Ni3TeO8 (space group P2) by r²SCAN+U => resistivity times mean free path along worst axis 603 ×10⁻¹⁶ Ω m², spin polarisation of current 100 %
Y2RuAg (space group P4/mmm) by DFT (r2SCAN) => resistivity times mean free path along worst axis 17.2 ×10⁻¹⁶ Ω m²
NiAu3Bi8 (space group R-3) by r²SCAN+rVV10 => resistivity times mean free path along worst axis 15.5 ×10⁻¹⁶ Ω m²
CsNiPu2Se4 (space group Cmcm) by r²SCAN+rVV10 => resistivity times mean free path along worst axis 282 ×10⁻¹⁶ Ω m², spin polarisation of current 100 %